First-principles data

Formula	Symmetry	System	Functional	Result
LiO12TaTe3	P1	-	r2SCAN with spin–orbit coupling	r2SCAN+SOC band gap 2.47 eV
Cu2HgSSe3Sn	Cm	at 300 K	r2SCAN meta-GGA	cutoff frequency for 50% of the phonon heat transport 21 1/cm; cutoff frequency for 90% of the phonon heat transport 76 1/cm